Simulation summary

Crystal & Space group & Method & Density of states within about 0.4 eV of the Fermi level [states/eV per atom] \\
\hline
Sn$_{7}$InAu$_{2}$ & P1, No. 1 & HISS & 0.320 \\